Calculations on SrCaAuBi (F-43m) with r2SCAN+rVV10 and r2SCAN yield a Fröhlich electron-phonon coupling parameter for holes of 0.126, a binding energy of the hole polaron of 2.2 meV, a m* (hole polaron) of 0.13 m0 and an average longitudinal optical (LO) phonon energy of 17 meV. Calculations on M-yttrium orthotantalate with DFT (r2SCAN) yield a Fröhlich electron-phonon coupling parameter for holes of 4.01, a binding energy of the hole polaron of 297 meV and an average longitudinal optical (LO) phonon energy of 70 meV.